Computed values

r²SCAN+rVV10 predicts that Ba₂GaSe₄ (P2₁/c, no. 14) has a density of states effective mass for electrons of 2.0 m0, a N_c at 300 K of 7.1e+19 per cm³, an energy offset of the second conduction band from the first of 0.00 eV, a hole effective mass of 1.6 m0, a DOS effective mass m*_DOS (holes) of 3.8 m0 and a N_v at 300 K of 1.9e+20 per cm³.
r²SCAN+rVV10 predicts that BePo₂Rb₂ (Ibam, no. 72) has a density of states effective mass for electrons of 0.18 m0, a N_c at 300 K of 1.9e+18 per cm³, an energy offset of the second conduction band from the first of 0.99 eV, a hole effective mass of 1.5 m0, a DOS effective mass m*_DOS (holes) of 1.9 m0 and a N_v at 300 K of 6.7e+19 per cm³.
r²SCAN+rVV10 gives ZnTe (Pmmn) a density of states effective mass for electrons of 0.63 m0, a N_c at 300 K of 1.3e+19 per cm³, an energy offset of the second conduction band from the first of 0.00 eV, a hole effective mass of 0.39 m0, a DOS effective mass m*_DOS (holes) of 0.63 m0 and a N_v at 300 K of 1.3e+19 per cm³. As measured, ZnTe (F-43m) has a hole mass of 0.68 m_e.
r²SCAN+rVV10 predicts that AgBrF₅ (P-1, no. 2) has a density of states effective mass for electrons of 7.7 m0, a N_c at 300 K of 5.4e+20 per cm³, a splitting between the lowest CB and the next like-spin CB of 0.02 eV, a hole effective mass of 1.9 m0, a DOS effective mass m*_DOS (holes) of 7.2 m0 and a N_v at 300 K of 4.9e+20 per cm³.
r2SCAN meta-GGA predicts that Be₂F₈KSc (C2/m, no. 12) has a density of states effective mass for electrons of 23 m0, a N_c at 300 K of 2.7e+21 per cm³, an energy offset of the second conduction band from the first of 0.02 eV, a hole effective mass of 23 m0, a DOS effective mass m*_DOS (holes) of 25 m0 and a N_v at 300 K of 3.1e+21 per cm³.
r2SCAN meta-GGA gives BiCd₂O₆P (Cmc2₁, no. 36) a density of states effective mass for electrons of 2.2 m0, a N_c at 300 K of 8.2e+19 per cm³, an energy offset of the second conduction band from the first of 0.93 eV, a hole effective mass of 2.2 m0, a DOS effective mass m*_DOS (holes) of 7.9 m0 and a N_v at 300 K of 5.6e+20 per cm³.
r²SCAN+rVV10 gives C7H5NdO7S (P-1) a density of states effective mass for electrons of 12 m0, a N_c at 300 K of 1e+21 per cm³, an energy offset of the second conduction band from the first of 0.01 eV, a hole effective mass of 10 m0, a DOS effective mass m*_DOS (holes) of 7.2 m0 and a N_v at 300 K of 4.8e+20 per cm³.
r2SCAN meta-GGA predicts that γ′-vanadium pentoxide has a density of states effective mass for electrons of 3.5 m0, a N_c at 300 K of 1.6e+20 per cm³, an energy offset of the second conduction band from the first of 0.00 eV, a hole effective mass of 2.6 m0, a DOS effective mass m*_DOS (holes) of 4.1 m0 and a N_v at 300 K of 2.1e+20 per cm³.
r2SCAN meta-GGA gives F₈K₂Ta (P-1, no. 2) a density of states effective mass for electrons of 19 m0, a N_c at 300 K of 2.1e+21 per cm³, a splitting between the lowest CB and the next like-spin CB of 2.94 eV, a separation between the spin-up and spin-down conduction band minima of 2.98 eV, a DOS effective mass m*_DOS (holes) of 30 m0 and a N_v at 300 K of 4.1e+21 per cm³.
r²SCAN+rVV10 gives Cu₂In₂STe₃ (C2, no. 5) a density of states effective mass for electrons of 0.072 m0, a N_c at 300 K of 4.8e+17 per cm³, an energy offset of the second conduction band from the first of 1.02 eV, a hole effective mass of 0.65 m0, a DOS effective mass m*_DOS (holes) of 1.3 m0 and a N_v at 300 K of 3.6e+19 per cm³.
r²SCAN+U gives SrCaMnTiO6 (P4mm) a density of states effective mass for electrons of 1.3 m0, a N_c at 300 K of 3.8e+19 per cm³, a splitting between the lowest CB and the next like-spin CB of 1.01 eV, a hole effective mass of 1.6 m0, a DOS effective mass m*_DOS (holes) of 3.0 m0 and a N_v at 300 K of 1.3e+20 per cm³.
r²SCAN+rVV10 gives K₂S₂ (potassium disulfide) (P-62m, no. 189) a density of states effective mass for electrons of 0.84 m0, a N_c at 300 K of 1.9e+19 per cm³, an energy offset of the second conduction band from the first of 0.20 eV, a hole effective mass of 2.2 m0, a DOS effective mass m*_DOS (holes) of 3.6 m0 and a N_v at 300 K of 1.7e+20 per cm³.
r2SCAN meta-GGA gives BeKO₉P₃ (P2₁2₁2₁, no. 19) a density of states effective mass for electrons of 0.56 m0, a N_c at 300 K of 1.1e+19 per cm³, an energy offset of the second conduction band from the first of 0.90 eV, a hole effective mass of 16 m0, a DOS effective mass m*_DOS (holes) of 12 m0 and a N_v at 300 K of 1.1e+21 per cm³.
r²SCAN+U gives CuF₇FeRa (C2, no. 5) a density of states effective mass for electrons of 14 m0, a N_c at 300 K of 1.4e+21 per cm³, a splitting between the lowest CB and the next like-spin CB of 0.00 eV, a hole effective mass of 13 m0, a DOS effective mass m*_DOS (holes) of 9.9 m0 and a N_v at 300 K of 7.8e+20 per cm³.
r²SCAN+rVV10 gives C₁₈H₂₀B₂F₆MnN₁₂Sb (P-1, no. 2) a density of states effective mass for electrons of 4.0 m0, a N_c at 300 K of 2e+20 per cm³, a splitting between the lowest CB and the next like-spin CB of 0.01 eV, a separation between the spin-up and spin-down conduction band minima of 1.45 eV, a DOS effective mass m*_DOS (holes) of 16 m0 and a N_v at 300 K of 1.6e+21 per cm³.
r2SCAN meta-GGA predicts that LiNaPaS₃ (P2₁/m, no. 11) has a density of states effective mass for electrons of 9.4 m0, a N_c at 300 K of 7.2e+20 per cm³, a splitting between the lowest CB and the next like-spin CB of 0.05 eV, a DOS effective mass m*_DOS (holes) of 23 m0, a N_v at 300 K of 2.8e+21 per cm³ and a ΔE to next VB (same spin) of 0.06 eV.